| compound | symmetry | functional | result |
|---|---|---|---|
| YScTaNbO8 | P2 | r²SCAN+D3(BJ)-ATM | unit cell volume 144.0 Å³; number of atoms in the cell 12 |
| C28H26Cu2N6S4 | P-1 | r²SCAN+rVV10 | unit cell volume 685.1 Å³; number of atoms in the cell 66 |
| InGaAlSb3 | Cm | DFT-LDA | unit cell volume 716.8 Å³; number of formula units Z 4 |
| monoclinic Gd2W3O12 | - | r2SCAN meta-GGA | unit cell volume (68 atoms) 943.8 Å³ |
| TaSb3O7 | P-1 | r²SCAN+rVV10 | cell volume (Z = 4) 642.0 Å³ |
| TaNb2N3 | P2/m | DFT (PBEsol) | unit cell volume 126.0 Å³; number of formula units Z 2 |
| LiGeI3 | P3m1 | r²SCAN+rVV10 | unit-cell volume 171.2 Å³; number of formula units Z 1; volume per atom 34.24 Å³ |
| tetragonal CsO2 | - | DFT (PBEsol) | cell volume V (Z = 2) 134.2 Å³; volume per atom 22.36 Å³ |
| CoAg3Zn4 | P4/mmm | r2SCAN meta-GGA | unit cell volume 115.8 Å³; number of formula units Z 1; volume per atom 14.48 Å³ |
| Cu2MnHfS4 | Fmm2 | HSE06 hybrid DFT | volume of the unit cell 666.2 Å³; number of formula units Z 4 |
| Nb2ZrCr | Cmmm | r2SCAN meta-GGA | volume of the conventional unit cell (Z = 2) 140.6 Å³; volume per atom 17.58 Å³ |
| GaAl3As3Sb | P3m1 | HSE06 hybrid DFT | unit cell volume 195.8 Å³; number of formula units Z 1 |